tetragonal W$_{5}$Si$_{3}$ (#129), dilute Cu solute by r2SCAN meta-GGA -> solution energy of Cu relative to its pure element 1.04 eV, Cu dissolution enthalpy under solute-saturated conditions 1.04 eV, ΔV per Cu atom -0.2 Å^3